r2SCAN+rVV10 with HSE06 band edges predicts that orthorhombic BaPd(111) deposited on orthorhombic RuAl2(101) (remark: this method failed a lab check: a barrier's change between two metals on one substrate) has a Schottky barrier to the conduction band of 0.848 eV and a Schottky barrier to the valence band of -0.254 eV.
r²SCAN gives CaTeO3 in P21 an average Ca Bader charge of 1.64 e, an average Te Bader charge of 2.26 e and an average O Bader charge of -1.30 e.
r²SCAN gives Ti2B3 (010) in Cmcm (terminated by Ti over B) a work function of 3.8 eV.
HSE06 predicts that CaSc2S4 in Fd-3m has a computed VBM–CBM gap of 3.1 eV.
HSE06 predicts that WZr4 in I4/m has a formation energy per atom of 0.1 eV atom⁻¹.
Boltzmann equation in the hybrid HSE06 predicts that ZnBeO2 in I-42d (temperature: 300) has an average lattice thermal conductivity at 300 K (HSE06) of 26.3 W/mK, a lowest directional lattice thermal conductivity at 300 K from the Boltzmann transport equation with HSE06 of 23.79 W/mK, a κ_L anisotropy (max/min) at 300 K from the HSE06 phonon BTE of 1.16, a mean ratio of phonon linewidth to phonon frequency at 300 K from the Boltzmann equation with HSE06 force constants of 0.88 % and a proportion of lattice thermal conductivity due to interband phonon tunnelling at 300 K (Boltzmann transport, HSE06) of 1.21 %.
r2SCAN+U gives V4Cu3YO12 in C2/m a F_vib(50 K) of 64 meV atom⁻¹, a F_vib(100 K) of 63 meV atom⁻¹, a F_vib(200 K) of 55 meV atom⁻¹, a F_vib(298 K) of 40 meV atom⁻¹, a F_vib(600 K) of -43 meV atom⁻¹ and a F_vib(1000 K) of -209 meV atom⁻¹.
r²SCAN gives Sc2MgRh5B2 in P4/mbm a free-carrier plasma frequency of 3.25 eV, a √⟨v_F²⟩ of 3.64 ×10⁵ m/s, a figure of merit ρ_0λ of 18.3 ×10⁻¹⁶ Ω m², a smallest principal plasma frequency of 3.00 eV, a maximum plasma energy ħω_p of 3.70 eV and a resistivity scaling figure of merit ρλ for the best axis of 13.0 ×10⁻¹⁶ Ω m².
r²SCAN predicts that La2Ta2O7F2 in C2/m (at 300 K) has a cubic anharmonicity of the forces at classical thermal amplitudes as a percentage of the harmonic term of 14, a Γ_4ph as a percentage of Γ_total for heat-carrying phonons of 6 and a percentage of lattice thermal conductivity from wave-like tunnelling of 8.
r2SCAN+rVV10 predicts that Sn3AsSe6 in P21/m has an elastic constant C44 of 18.4 GPa, an elastic constant C55 of 21.5 GPa, an elastic constant C66 of 20.9 GPa, an elastic constant C15 of 10.6 GPa, an elastic constant C25 of 12.0 GPa and an elastic constant C35 of 3.8 GPa.
r2SCAN+rVV10 gives CuLaTeS in R-3m a distance between the nearest copper and tellurium atoms of 2.68 Å and a distance between the nearest lanthanum and sulfur atoms of 2.77 Å.
r2SCAN+rVV10 gives C10H9Mo2N3O8 in P-1 an electron DOS mass m_de of 6.7 m_e, an effective DOS N_c (T = 300 K) of 4.3e+20 cm^-3, an energy distance from the lowest conduction band to the next of 0.04 eV, a hole effective mass m_h* of 10 m_e, a m_dh* of 8.4 m_e and a hole effective density of states (Nv) at 300 K of 6.1e+20 cm^-3.
r2SCAN+rVV10 gives In2KRbCl4 in P2/m a rubidium electric field gradient (V_zz) of -0.55 ×10²¹ V/m², an electric field gradient asymmetry η at the rubidium nucleus of 0.75, an unsigned quadrupole coupling constant (QCC) of Rb of 1.79 MHz, a highest nuclear quadrupole resonance frequency of rubidium of 0.974 MHz, a potassium electric field gradient (V_zz) of 0.24 ×10²¹ V/m² and an electric field gradient asymmetry η at the potassium nucleus of 0.62.
r2SCAN+rVV10 with HSE06 band edges gives tetragonal CoPt(101) deposited on rhombohedral CrI3(0001) (remark: this method failed a lab check: a barrier's change between two metals on one substrate) a Schottky barrier to the conduction band of 0.51 eV and a Schottky barrier to the valence band of 0.97 eV.
r2SCAN + spin-orbit coupling predicts that V2TiGaO6 in R3 has a Ti orbital moment for magnetization along the c axis of -0.001 μB and a titanium orbital moment m_orb for S ∥ a of -0.003 μB.
r²SCAN predicts that LaTe on diamond(111) has an interfacial energy σ of 3.21 J/m².